First-principles data

Compound; Symmetry; Theory; Result
ZnMn3Cr8S16; R3m; DFT-r2SCAN; "unit cell volume (hexagonal axes) 1534 Å³; number of formula units Z 3"
CuCsO2; I41/amd; DFT-PBE; "unit cell volume (Z = 8) 740.5 Å³; volume per atom 23.14 Å³"
strontium bromoiodide; P4/nmm; DFT-PBE; "unit cell volume 234.8 Å³; number of atoms in the cell 6"
vacancy-ordered double perovskite cesium hexabromotellurate(IV); -; DFT-PBE; "unit cell volume 1455 Å³; number of formula units Z 4"
CaSrTe4; P4/nbm; DFT-PBEsol; "unit cell volume 380.5 Å³; number of formula units Z 2"
Al6Cu2CaSr; Amm2; DFT-HSE06; unit cell volume (20 atoms) 396.4 Å³
Ti3Sc2Ge4; P21/c; DFT-r2SCAN; "unit cell volume 311.2 Å³; number of atoms in the cell 18; volume per atom 17.29 Å³"
Ba2Sr3B3O9Cl; Pnma; DFT-r2SCAN; "unit cell volume (Z = 4) 1122 Å³; volume per atom 15.58 Å³"
HfZr2Ga; P4/mmm; DFT-r2SCAN; "unit cell volume 81.04 Å³; number of atoms in the cell 4; volume per atom 20.26 Å³"
jamesonite FePb4Sb6S14; -; AM05; unit cell volume (50 atoms) 1153 Å³
CaSiAs2; I-42d; TM; "unit cell volume 371.1 Å³; number of atoms in the cell 16; volume per atom 23.19 Å³"
Ni3Fe8Mn; Pmmm; HSE03; "unit cell volume 149.3 Å³; number of formula units Z 1; volume per atom 12.44 Å³"
Ni4CdSc; F-43m; DFT-HSE06; "unit cell volume 318.1 Å³; number of formula units Z 4"
CuInSe2; C2/m; r²SCAN+rVV10; "unit cell volume 376.2 Å³; number of atoms in the cell 16"
VCu2Te3Se; Cm; rev-vdW-DF2; "unit cell volume (14 atoms) 368.7 Å³; volume per atom 26.34 Å³"
Sr2GeTe3; P-3m1; DFT-PBE; "unit cell volume 412.9 Å³; number of atoms in the cell 12"